Crystal  Space group  Method  Unit cell volume (hexagonal axes) [Å³]  Number of atoms in the cell
CdHg2Zn2Se5  R3m, No. 160  PET-OMAD-S (machine-learned potential)  780.5  30